Computed values

MgNi2O3 (space group Immm); r2SCAN+DMFT at 600 K with no U on the anions; E(α = 5 μm⁻¹) in DMFT (insulator) 4.5 eV; DMFT solar absorptance of an insulating film 200 nm thick 0.00 %; DMFT-calculated linear absorption coefficient for 5000 nm light 0.0 per μm; DMFT-calculated reflectivity R at λ = 5000 nm 9 %; paramagnetic gap from the DMFT optics calculation 3.4 eV
CaFe₂O₄ (space group Fd3̄m); PBEsol+DMFT at 600 K with no U on the anions; E(α = 5 μm⁻¹) in DMFT (insulator) 3.5 eV; DMFT-calculated linear absorption coefficient for 633 nm light 0.0 per μm; DMFT-calculated reflectivity R at λ = 633 nm 10 %; calculated paramagnetic bandgap Eg in the dynamical mean-field theory optics calculation 2.9 eV; solar absorptance αs of a 200 nm thick film (DMFT) 2.1 % [expt.: CaFe2O4 (Pnma): band gap 1.9 eV (p-type)]